Computed values

At the DFT-r2SCAN level, a Rh dopant on a Nb site in monoclinic aluminum orthoniobate (1/6 substitution) shows a total spin magnetic moment of the cell of 2 μB and a largest on-site spin moment of 0.841 μB.

At the DFT-PBEsol level, a neutral vacant B site in Rh3HfB (space group #221) (35 atoms/cell) (remark: doubtful) shows a total spin magnetic moment of the cell of 0.147 μB and a largest on-site spin moment of 0.009 μB.